{"formula": "Hf4VMoN4", "sg": "Cm", "xc": "DFT-r2SCAN", "unit-cell volume [Å³]": 254.1, "number of formula units Z": 2, "volume per atom [Å³]": 12.70}
{"formula": "K3La3US8", "sg": "R-3m", "xc": "r2SCAN+rVV10", "unit-cell volume (hexagonal axes) [Å³]": 1355, "number of formula units Z": 3, "volume per atom [Å³]": 30.11}
{"formula": "HfRhPtGa", "sg": "I-4m2", "xc": "optB86b-vdW", "unit-cell volume [Å³]": 125.6, "number of atoms in the cell": 8}
{"formula": "Sn", "sg": "Pm-3m", "xc": "DFT-PBEsol", "unit-cell volume [Å³]": 27.97, "number of atoms in the cell": 1, "volume per atom [Å³]": 27.97}
{"formula": "TiAl2", "sg": "I41/amd", "xc": "DFT-PBEsol", "unit-cell volume [Å³]": 373.4, "number of formula units Z": 8}
{"formula": "hexagonal close-packed Al", "xc": "DFT-r2SCAN", "unit-cell volume (2 atoms) [Å³]": 31.94, "volume per atom [Å³]": 15.97}
{"formula": "AgAu3Cu2Sn2", "sg": "Pm", "xc": "PET-MAD-S 1.6 (machine-learned potential)", "unit-cell volume [Å³]": 144.7, "number of formula units Z": 1}
{"formula": "ZrMoSe3Te", "sg": "P3m1", "xc": "rev-vdW-DF2", "unit-cell volume (Z = 1) [Å³]": 141.3}